Formula & Symmetry & Case & Functional & Remark & Result \\
\hline
Co1 Fe2 Ni2 Pt1 & P4mm & biaxially strained by -0.8% in the (110) plane & HISS & doubtful: it relaxed to a cell whose proportions differ from the given one's by over 8% & magnetic moment 1.8 μB per atom \\
Sc2 Y1 Zn6 & P6/mmm & - & r2SCAN & - & imaginary part of the interband dielectric function at 0.5 eV 36; imaginary part of the interband dielectric function at 0.75 eV 35; imaginary part of the interband dielectric function at 1 eV 17; imaginary part of the interband dielectric function at 1.25 eV 21; imaginary part of the interband dielectric function at 1.5 eV 18; imaginary part of the interband dielectric function at 2 eV 11 \\
Mg5(BO3)3F & Pnma & - & r2SCAN & - & Pugh's ratio B/G 1.58; P-wave velocity VP 8.86 km s⁻¹; transverse wave speed cT 5.20 km s⁻¹; mean acoustic wave velocity 5.76 km s⁻¹; ΘD 814 K; minimum lattice thermal conductivity 2.4 W/(m K) \\
Ca2 Pd3 Si1 & R-3m & - & AM05 & doubtful: it includes the strain energy of another functional's geometry & E_f -0.8 eV per atom \\